Computed values

At the PET-OMat, harmonic, on a structure that the potential relaxed and DFT didn't level, CaCo$_{3}$Cu$_{5}$ in P3m1 shows an ω$_{upper}$/ω$_{lower}$ of the lowest phonon gap (MLIP, 1 if none) of 1, a zero-point energy from a machine-learned potential of 30.5 meV atom⁻¹ and a vibrational contribution to the entropy at T = 298 K (ML potential) of 297.9 J/(mol K).
At the PET-OMat, harmonic, on a structure that the potential relaxed and DFT didn't level, SrFe6Sb in P-1 shows an ω$_{upper}$/ω$_{lower}$ of the lowest phonon gap (MLIP, 1 if none) of 1, a zero-point energy from a machine-learned potential of 34.2 meV atom⁻¹ and a vibrational contribution to the entropy at T = 298 K (ML potential) of 252.0 J/(mol K).
According to PET-MAD, harmonic, on a structure that the potential relaxed and DFT didn't, tetragonal Ti2ZnBaN4 in P4/nmm has an ω$_{upper}$/ω$_{lower}$ of the lowest phonon gap (MLIP, 1 if none) of 1, a zero-point energy from a machine-learned potential of 63.1 meV atom⁻¹ and a vibrational contribution to the entropy at T = 298 K (ML potential) of 170.4 J/(mol K).
At the a learned potential, harmonic, on a structure that the potential relaxed and DFT didn't level, CaAgSi$_{2}$ in Cmcm shows an ω$_{upper}$/ω$_{lower}$ of the lowest phonon gap (MLIP, 1 if none) of 1.11, a zero-point energy from a machine-learned potential of 36.5 meV atom⁻¹ and a vibrational contribution to the entropy at T = 298 K (ML potential) of 124.0 J/(mol K).
At the a learned potential, harmonic, on a structure that the potential relaxed and DFT didn't level, Ag in C222$_{1}$ shows an ω$_{upper}$/ω$_{lower}$ of the lowest phonon gap (MLIP, 1 if none) of 1, a zero-point energy from a machine-learned potential of 21.1 meV atom⁻¹ and a vibrational contribution to the entropy at T = 298 K (ML potential) of 42.2 J/(mol K). As measured, Ag (native silver, Fm-3m) has a standard entropy of 42.55 J/(mol K) (298 K).
According to a learned potential, harmonic, on a structure that the potential relaxed and DFT didn't, PbReO$_{4}$F in P$\bar{1}$ has an ω$_{upper}$/ω$_{lower}$ of the lowest phonon gap (MLIP, 1 if none) of 1.04, a zero-point energy from a machine-learned potential of 60.9 meV atom⁻¹ and a vibrational contribution to the entropy at T = 298 K (ML potential) of 205.1 J/(mol K).
At the PET-MAD, harmonic, on a structure that the potential relaxed and DFT didn't level, RuPoBr6 in P-31c shows an ω$_{upper}$/ω$_{lower}$ of the lowest phonon gap (MLIP, 1 if none) of 1.29, a zero-point energy from a machine-learned potential of 20.8 meV atom⁻¹ and a vibrational contribution to the entropy at T = 298 K (ML potential) of 368.8 J/(mol K).
At the PET-OMat, harmonic, on a structure that the potential relaxed and DFT didn't level, Sr4CoN3 in I4/mmm shows an ω$_{upper}$/ω$_{lower}$ of the lowest phonon gap (MLIP, 1 if none) of 1.18, a zero-point energy from a machine-learned potential of 39.9 meV atom⁻¹ and a vibrational contribution to the entropy at T = 298 K (ML potential) of 255.2 J/(mol K).
At the a learned potential, harmonic, on a structure that the potential relaxed and DFT didn't level, Mg8Cd16Zn7MnSe32 in I-4 (element: Mn) shows an ω$_{upper}$/ω$_{lower}$ of the lowest phonon gap (MLIP, 1 if none) of 1.22, a zero-point energy from a machine-learned potential of 28.4 meV atom⁻¹, a vibrational contribution to the entropy at T = 298 K (ML potential) of 2426 J/(mol K), an average vibrational frequency of Mn from a machine-learning potential of 168 cm^-1 and a MLIP-predicted per-axis RMS thermal displacement of Mn atoms at 298 K of 0.127 Å.
At the PET-OMat, harmonic, on a structure that the potential relaxed and DFT didn't level, CuPt2ScO6 in P-1 shows an ω$_{upper}$/ω$_{lower}$ of the lowest phonon gap (MLIP, 1 if none) of 1, a zero-point energy from a machine-learned potential of 67.0 meV atom⁻¹ and a vibrational contribution to the entropy at T = 298 K (ML potential) of 187 J/(mol K).
At the PET-MAD, harmonic, on a structure that the potential relaxed and DFT didn't level, CuSc$_{3}$O$_{6}$ in P$\bar{1}$ shows an ω$_{upper}$/ω$_{lower}$ of the lowest phonon gap (MLIP, 1 if none) of 1, a zero-point energy from a machine-learned potential of 69.0 meV atom⁻¹ and a vibrational contribution to the entropy at T = 298 K (ML potential) of 167 J/(mol K).
At the PET-MAD, harmonic, on a structure that the potential relaxed and DFT didn't level, CoWBO6 in C2 shows an ω$_{upper}$/ω$_{lower}$ of the lowest phonon gap (MLIP, 1 if none) of 1.01, a zero-point energy from a machine-learned potential of 90.3 meV atom⁻¹ and a vibrational contribution to the entropy at T = 298 K (ML potential) of 134.1 J/(mol K).